First-principles data

## Au₂As in Fm-3m, cubic
r2SCAN meta-GGA results
volume of the conventional unit cell: 242.6 Å³
number of atoms in the cell: 12

## Ga₂PAs in R3m, rhombohedral
PBE+D3 results
unit cell volume (hexagonal axes): 523.2 Å³
number of formula units Z: 6

## Ba₂CN₂Br₂ in C2/m, monoclinic
r2SCAN meta-GGA results
unit cell volume (Z = 2): 375.6 Å³
volume per atom: 26.83 Å³

## Ga₂Al₃N₄As in R3m, rhombohedral
r2SCAN meta-GGA results
unit cell volume (hexagonal axes, 30 atoms): 400.1 Å³

## TiZrSr₂O₆ in Fm-3m, cubic
TPSS results
volume of the conventional unit cell: 528.8 Å³
number of formula units Z: 4
volume per atom: 13.22 Å³

## Ga₃ZnCo₃ in Pmc2₁, orthorhombic
r2SCAN meta-GGA results
unit cell volume (14 atoms): 179.9 Å³

## AuHfN in I4/mmm, tetragonal
DFT (PBEsol) results
unit cell volume (Z = 4): 191.2 Å³

## Sr3GeO5 in P-43m
DFT (PBEsol) results
cell volume V: 147.5 Å³
number of formula units Z: 1